Ga2Al3Sb5 (space group Imm2)
functional: r²SCAN
volume of the unit cell: 586.0 Å³
number of formula units Z: 2

Cs3Na2P2Rb (space group P3m1)
functional: r²SCAN
volume of the unit cell: 303.0 Å³
number of formula units Z: 1

MoNbSi6W (space group Fmm2)
functional: TM
volume of the unit cell: 491.0 Å³
number of atoms in the cell: 36

Cu2ZnSiTe4 (space group P1)
functional: HSE06
volume of the unit cell: 431.7 Å³
number of formula units Z: 2

AgBrCuI (space group P3m1)
functional: WC
volume of the unit cell: 112.3 Å³
number of formula units Z: 1

C2VW (space group Pmm2)
functional: PBEsol
volume of the unit cell: 38.73 Å³
number of atoms in the cell: 4
volume per atom: 9.682 Å³

CaSb2 (space group P21/m)
functional: PBE
volume of the unit cell: 171.9 Å³
number of atoms in the cell: 6

Y2NiZnC (space group P4/mmm)
functional: r²SCAN
volume of the unit cell: 90.54 Å³
number of atoms in the cell: 5

Nd2Ni12P7 (space group P-6)
functional: PBE
volume of the unit cell: 267.3 Å³
number of formula units Z: 1

Hf2O9ScSr3 (space group P-3m1)
functional: r²SCAN
volume of the unit cell: 209.2 Å³
number of formula units Z: 1
volume per atom: 13.95 Å³

AlCl4Cu (space group I-4)
functional: r²SCAN
volume of the unit cell: 299.9 Å³
number of formula units Z: 2

BrNNi2 (space group P-4m2)
functional: LDA
volume of the unit cell: 56.48 Å³
number of formula units Z: 1